First-principles data

Within HSE06+D3(BJ), FeTaTe3 [P21/m] is found to have a unit-cell volume of 246.8 Å³, a number of formula units Z of 2 and a volume per atom of 24.68 Å³.
Mn2 Rh2 S5 [R3m, #160] was studied in r2SCAN+rVV10, where its cell volume V (hexagonal axes, 216 atoms) equals 3761 Å³.
ZnAlGaSeTe3 [P1] was studied in PBEsol+D3(BJ), where its unit cell volume equals 188.1 Å³, its number of formula units Z equals 1 and its volume per atom equals 26.87 Å³.
Mo1 S3 Se1 Ti1 [P3m1, #156] was studied in BEEF-vdW, where its unit-cell volume (Z = 1) equals 124.7 Å³.
In2 Se1 Sn1 [Amm2, #38] was studied in MACE-MPA-0 (machine-learned potential), where its unit cell volume equals 1114 Å³ and its number of atoms in the cell equals 32.
Within GFN1-xTB (tight binding), Ag1 Cu8 [P-31m, #162] is found to have a unit cell volume (9 atoms) of 130.5 Å³.
Within DFT-LDA, Ag1 Hf1 Ru1 Y1 [P4mm, #99] is found to have a unit cell volume (Z = 1) of 75.40 Å³ and a volume per atom of 18.85 Å³.
FePt2Ni [P4/mmm] was studied in EAM (force field), where its unit cell volume (4 atoms) equals 50.90 Å³ and its volume per atom equals 12.72 Å³.